Computed values

crystal; symmetry; theory; result
NiCo2(PO4)2; C2/m; r²SCAN+U; "cell volume 255.8 Å³; number of formula units Z 2"
inverse spinel magnesium orthostannate; #74; r2SCAN; "cell volume 323.1 Å³; number of formula units Z 4"
tetragonal K₂InH₅; #123; PET-OMat-S (machine-learned potential); "cell volume 146.3 Å³; number of formula units Z 1; volume per atom 18.29 Å³"
B3 aluminium arsenide; -; PBE; "cell volume 188.4 Å³; number of atoms in the cell 8"
orthorhombic nitryl fluoride (NO₂F); #41; r²SCAN+rVV10; "cell volume 242.4 Å³; number of atoms in the cell 16; volume per atom 15.15 Å³"
orthorhombic Ag₃O₂(SeO₄); #36; r2SCAN; "cell volume 563.6 Å³; number of formula units Z 4; volume per atom 14.09 Å³"
Cs2Rb2ZnAs2; R-3m; r²SCAN+rVV10; "cell volume (hexagonal axes) 888.7 Å³; number of atoms in the cell 21"
InGa5P6; R3; PET-OMat-S (machine-learned potential); "cell volume (hexagonal axes) 782.8 Å³; number of atoms in the cell 36"
tetragonal cesium fluoborate (CsBF₄); #141; r2SCAN; "cell volume 408.7 Å³; number of atoms in the cell 24; volume per atom 17.03 Å³"
tetragonal MgHgSn₂As₄; #82; r²SCAN+rVV10; cell volume (16 atoms) 442.9 Å³
L12 ScIn₃; -; r2SCAN; cell volume (4 atoms) 90.60 Å³
tetragonal NbPd₂Zn; #139; PBEsol; cell volume (8 atoms) 118.6 Å³
orthorhombic TiNb₅; #65; HSE03; "cell volume 212.4 Å³; number of formula units Z 2"
cubic LaAcF₆; #225; r2SCAN; "cell volume 413.8 Å³; number of formula units Z 4"
GeHfO4; Cmmm; MACE-MPA-0+D3(BJ) (machine-learned potential); "cell volume 132.3 Å³; number of atoms in the cell 12"
In4Al2AsSb5; P3m1; HISS; cell volume (12 atoms) 377.1 Å³
orthorhombic InAlN₂; #33; PET-MAD-S 1.6+D3(BJ) (machine-learned potential); "cell volume 201.5 Å³; number of atoms in the cell 16; volume per atom 12.59 Å³"
AuPd2; Fm-3m; OFR2; "cell volume (Z = 4) 223.8 Å³; volume per atom 18.65 Å³"
monoclinic Ca₁₆NiSi₇O₃₂; #8; r2SCAN; "cell volume (Z = 2) 1544 Å³; volume per atom 13.79 Å³"
hexagonal SiGe; #186; PBE; "cell volume 265.0 Å³; number of formula units Z 6"
tetragonal InAlP₂; #115; r²SCAN+rVV10; cell volume (4 atoms) 90.98 Å³
GeSi2; P3m1; LDA; cell volume (Z = 4) 249.2 Å³
Sr2FeI6; Fm-3m; SevenNet-l3i5 (machine-learned potential); cell volume (36 atoms) 1267 Å³
monoclinic La₂Pd₂Cu; #12; HSE06; cell volume (20 atoms) 470.8 Å³
orthorhombic carborundum (SiC); #45; LDA; cell volume (Z = 8) 155.4 Å³
monoclinic KAu₂Cd₃; #12; LDA; cell volume (24 atoms) 583.0 Å³
monoclinic CsCu₂IBr₂; #11; r²SCAN+rVV10; "cell volume 356.9 Å³; number of atoms in the cell 12"
monoclinic Ta₂Pd₃Au₄; #12; r2SCAN; cell volume (Z = 2) 293.7 Å³
trigonal MgGe₂SnSe₅; #156; rev-vdW-DF2; "cell volume 213.1 Å³; number of formula units Z 1; volume per atom 23.67 Å³"
orthorhombic Zn₂CdTe₃; #36; PBEsol; cell volume (24 atoms) 715.8 Å³
monoclinic copper aluminium ditelluride (CuAlTe₂); #6; r²SCAN+D3(BJ)+SOC; "cell volume 104.8 Å³; number of formula units Z 1"
rhombohedral Sr₂BiNbO₆; #146; r2SCAN; cell volume (hexagonal axes, 60 atoms) 930.0 Å³